DFT results

At the HSE06 level, Cr₂LuLaCSi₂ [Cmcm] shows a unit cell volume of 471.1 Å³ and a number of atoms in the cell of 28.